DFT results

## orthorhombic AuSbTe$_2$ in Cmmm, #65
r2SCAN results
lowest optical phonon at the zone centre (negative if imaginary): 54.06 cm⁻¹